formula & space group & method & remark & net moment per formula unit [μB] \\
\hline
La₂MnSiN₄ & #82 & DFT-r2SCAN & - & 0.00 \\
NpIn₃ & #221 & DFT-r2SCAN & - & 0.00 \\
SrVF6 & R-3 & r²SCAN+rVV10 & the magnetic order is undecided & 1.00 \\
GdBi₃₁O₁₆Se₃₂ & #99 & r²SCAN+rVV10 & the magnetic order is undecided & 7.00 \\
CeFe₂Si₂ & #139 & DFT-r2SCAN & - & 5.9 \\
Ti₂VO₄ & #15 & r²SCAN+U & - & 0.00 \\
YNi2Au3 & C2221 & DFT-r2SCAN & - & 0.00 \\
ScGa₃Al₂ & #115 & DFT-r2SCAN & - & 0.00 \\
MgCd₄O₅ & #166 & DFT-r2SCAN & - & 0.00 \\
Pb₂Pd₃O₉ & #197 & DFT-r2SCAN & - & 0.00 \\
Sr₈Ca₈Y₇Ru₈AsO₄₈ & #1 & DFT-r2SCAN & - & 0.00 \\
Rb₂BaU₂S₇ & #139 & r²SCAN+rVV10 & - & 0.00 \\
NbNiC & #51 & DFT-r2SCAN & the magnetic order is undecided & 0.5 \\
Al₂VO₄ & #74 & DFT-r2SCAN & - & 0.00 \\
wurtzite-derived BeCN₂ & - & DFT-PBE & - & 0.00 \\
CoPtAl2 & P4/mmm & LDA (VWN) & - & 0.64 \\
Si₂₄O₄₈(O₂) & #160 & DFT-r2SCAN & the magnetic order is undecided & 1.00 \\
MnBeSe₂ & #115 & DFT-HSE06 & another spin order may be lower & 5.0 \\
Ta₃BC₂ & #63 & revTPSS & - & 0.00 \\
LaYCo4P4 & C2/m & DFT-PBE & another spin order may be lower & 3.00 \\
CaTaO₃ & #62 & DFT-r2SCAN & - & 0.00 \\
ScMnAl & #74 & DFT-r2SCAN & - & 0.00 \\
diiron silicide & #194 & DFT (LDA) & another spin order may be lower & 3.33 \\
NaKMnF₄ & #107 & DFT-HSE06 & another spin order may be lower & 5.00 \\
YBiTe₃ & #160 & r²SCAN+rVV10 & - & 0.00 \\
PdSi2Se5 & Amm2 & optB86b-vdW & - & 0.00 \\
SrCaFe₂O₄ & #139 & PBE+U & other calculations of this phase find no net moment & 7.97 \\
Ta₂V₃Cu & #194 & DFT-PBE & - & 0.00 \\
CaAl₅P₃ & #160 & DFT-r2SCAN & - & 0.00 \\
MoCoPt₆ & #123 & r²SCAN-L & not the ground state & 0.00 \\
SrSnV2WO11 & Cc & DFT-r2SCAN & - & 0.00 \\
La₂Br₅ & #11 & r²SCAN+rVV10 & - & 0.00 \\